Compound, Space group, Theory, Result
tetragonal K3Ta2NbO9, P4/mmm, DFT (PBEsol), conventional cell volume (15 atoms) 190.2 Å³; volume per atom 12.68 Å³
hexagonal ScNiSi, P63/mmc, DFT (r2SCAN), conventional cell volume (6 atoms) 89.22 Å³